- B1 Ca1 K1 N2 (I$\bar{4}$m2): N12 lowest q = 0 optical phonon frequency ν$_{opt}$ (minus sign if imaginary) 68.07 cm⁻¹, mean high-frequency relative permittivity 2.967, long-wavelength index of refraction (isotropic average) 1.723
- Cd2 Cu1 P2 Pd1 (P$\bar{6}$m2): HSE06 hybrid DFT lowest q = 0 optical phonon frequency ν$_{opt}$ (minus sign if imaginary) -62.13 cm⁻¹
- In4 S1 Se1 (C2/m), under biaxial strain of -1% in the (001) plane: r2SCAN meta-GGA lowest q = 0 optical phonon frequency ν$_{opt}$ (minus sign if imaginary) 38.05 cm⁻¹
- In3AlPSb3 (R3m): DFT (PBEsol) lowest q = 0 optical phonon frequency ν$_{opt}$ (minus sign if imaginary) 28.29 cm⁻¹
- As4 Bi1 Ga5 (Imm2): PET-OMat-S (machine-learned potential) lowest q = 0 optical phonon frequency ν$_{opt}$ (minus sign if imaginary) 41.20 cm⁻¹
- Al4 Co1 Cu2 (C2/m): EAM (force field) (remark: doubtful: it relaxed to a cell whose proportions differ from the given one's by over 8%) lowest q = 0 optical phonon frequency ν$_{opt}$ (minus sign if imaginary) 90.71 cm⁻¹
- B1 Ga2 N5 Y2 (Imm2): HSE06 hybrid DFT lowest q = 0 optical phonon frequency ν$_{opt}$ (minus sign if imaginary) -575.6 cm⁻¹
- Hf1 O6 Ti1 W1 (P1): MACE-MPA-0 (machine-learned potential) lowest q = 0 optical phonon frequency ν$_{opt}$ (minus sign if imaginary) 14.68 cm⁻¹
- Bi1 I3 Mg3 (Pm): PET-OMat-S (machine-learned potential) lowest q = 0 optical phonon frequency ν$_{opt}$ (minus sign if imaginary) 22.65 cm⁻¹
- Mo1 N6 W2 (C222), at 1 GPa: r2SCAN+D3(BJ) lowest q = 0 optical phonon frequency ν$_{opt}$ (minus sign if imaginary) -49.74 cm⁻¹
- Cd1 Hg2 S4 Zn1 (Cm), under uniaxial strain of -1% in the [100] direction: PET-OMat-S (machine-learned potential) lowest q = 0 optical phonon frequency ν$_{opt}$ (minus sign if imaginary) 23.43 cm⁻¹
- NaLuS2 (R-3m), +3% biaxial strain in the (0001) plane, other dimensions held: DFT (PBEsol) lowest q = 0 optical phonon frequency ν$_{opt}$ (minus sign if imaginary) 106.8 cm⁻¹, mean high-frequency relative permittivity 5.336, long-wavelength index of refraction (isotropic average) 2.310, signed birefringence (n$_ε$ − n$_ω$) -0.345
- O6 V2 Zn1 (Amm2), at 8 GPa: r2SCAN+D3(BJ) lowest q = 0 optical phonon frequency ν$_{opt}$ (minus sign if imaginary) -102.7 cm⁻¹, mean high-frequency relative permittivity 4.065, long-wavelength index of refraction (isotropic average) 2.016
- Zn4S2SeTe (Pm), +1.6% uniaxial strain along [100], other dimensions held: DFT (PBEsol) lowest q = 0 optical phonon frequency ν$_{opt}$ (minus sign if imaginary) 47.81 cm⁻¹
- Bi1 Br1 O2 Sn1 (I4mm): r2SCAN+rVV10 lowest q = 0 optical phonon frequency ν$_{opt}$ (minus sign if imaginary) 81.13 cm⁻¹, directionally averaged lattice thermal conductivity κ$_L$ at 300 K 5.077 W m-1 K-1, lattice thermal conductivity perpendicular to the c axis at 300 K 7.021 W m-1 K-1, κ$_L$,c(300 K) 1.189 W m-1 K-1, orientation-averaged phonon thermal conductivity at 300 K for isotopically pure material 5.101 W m-1 K-1
- Cl1 N2 Sr2 (C2/c): HSE06 hybrid DFT lowest q = 0 optical phonon frequency ν$_{opt}$ (minus sign if imaginary) 86.85 cm⁻¹
- MnAg2AuS4 (I-42m), +1% biaxial strain in the (001) plane: DFT (PBEsol) lowest q = 0 optical phonon frequency ν$_{opt}$ (minus sign if imaginary) -41.20 cm⁻¹
- Ge1 Li1 Na1 Se4 Zn1 (Pc): DFT (PBEsol) lowest q = 0 optical phonon frequency ν$_{opt}$ (minus sign if imaginary) 34.20 cm⁻¹, mean high-frequency relative permittivity 5.772, long-wavelength index of refraction (isotropic average) 2.402
- In2 La2 N7 Sc3 (R3m): r2SCAN meta-GGA lowest q = 0 optical phonon frequency ν$_{opt}$ (minus sign if imaginary) 44.33 cm⁻¹
- Al2 Cd1 O4 (R3m): r2SCAN+D3(BJ) lowest q = 0 optical phonon frequency ν$_{opt}$ (minus sign if imaginary) 35.41 cm⁻¹, mean high-frequency relative permittivity 3.457, long-wavelength index of refraction (isotropic average) 1.859, signed birefringence (n$_ε$ − n$_ω$) 0.034
- Ti1 V1 Zn4 (P4/mmm): DFT (PBEsol) lowest q = 0 optical phonon frequency ν$_{opt}$ (minus sign if imaginary) 100.2 cm⁻¹
- LiAgPb2I6 (R3), at 2 GPa: DFT (PBEsol) lowest q = 0 optical phonon frequency ν$_{opt}$ (minus sign if imaginary) 31.92 cm⁻¹, mean high-frequency relative permittivity 6.954, long-wavelength index of refraction (isotropic average) 2.637
- Ba1 Ir2 Sb2 (I4/mmm): PET-OMat-S (machine-learned potential) lowest q = 0 optical phonon frequency ν$_{opt}$ (minus sign if imaginary) 65.01 cm⁻¹
- breithauptite (NiSb) (P63/mmc): PET-OMat-S (machine-learned potential) lowest q = 0 optical phonon frequency ν$_{opt}$ (minus sign if imaginary) 129.8 cm⁻¹
- In5 N3 P2 (R$\bar{3}$m): r2SCAN meta-GGA lowest q = 0 optical phonon frequency ν$_{opt}$ (minus sign if imaginary) 62.10 cm⁻¹
- Ca2 Nb1 O6 Sc1 (R$\bar{3}$): vdW-DF3-opt2 lowest q = 0 optical phonon frequency ν$_{opt}$ (minus sign if imaginary) -99.08 cm⁻¹
- In2PBi (I-42d): r2SCAN meta-GGA lowest q = 0 optical phonon frequency ν$_{opt}$ (minus sign if imaginary) 36.32 cm⁻¹, directionally averaged lattice thermal conductivity κ$_L$ at 300 K 6.059 W m-1 K-1, lattice thermal conductivity perpendicular to the c axis at 300 K 6.381 W m-1 K-1, κ$_L$,c(300 K) 5.413 W m-1 K-1, orientation-averaged phonon thermal conductivity at 300 K for isotopically pure material 6.064 W m-1 K-1
- C8 La1 (P6/mmm): DFT (PBEsol) lowest q = 0 optical phonon frequency ν$_{opt}$ (minus sign if imaginary) 123.0 cm⁻¹
- Co1 Ge2 Hf1 (P4/nmm), (110) plane strained biaxially by +4.5%, remaining dimensions unchanged: HSE06 hybrid DFT lowest q = 0 optical phonon frequency ν$_{opt}$ (minus sign if imaginary) 75.09 cm⁻¹
- F6 Hf1 Nb1 (Fm$\bar{3}$m): SevenNet-l3i5 (machine-learned potential) lowest q = 0 optical phonon frequency ν$_{opt}$ (minus sign if imaginary) 35.48 cm⁻¹
- C4 Si3 Zr1 (Amm2): r2SCAN meta-GGA lowest q = 0 optical phonon frequency ν$_{opt}$ (minus sign if imaginary) 156.7 cm⁻¹
- C1 Ta1 Zr1 (R3m), using the TiTaC cell parameters: DFT (PBEsol) lowest q = 0 optical phonon frequency ν$_{opt}$ (minus sign if imaginary) 182.7 cm⁻¹